Simulation summary

sulvanite-type Cu3VTe4 (P-43m), temperature: 900, bands: hse06, carriers: electrons, doping: 19
functional: AMSET without the carriers' screening of phonons (r²SCAN's bands fitted to HSE06's, with spin-orbit coupling)
AMSET-predicted Seebeck coefficient α at 900 K for 10¹⁹ cm⁻³ electron doping: -582 uV/K
n-type PF_max at 900 K calculated with AMSET: 46.0 μW/(cm K²)
(S²σ)_max along the best-performing axis (n-type, T = 900 K, AMSET): 46.0 μW/(cm K²)
ratio of the maximum n-type power factor along the best axis to the worst-axis power factor at the same carrier concentration (AMSET, 900 K): 1.0
peak n-type ZT at 900 K with an assumed lattice thermal conductivity: 2.16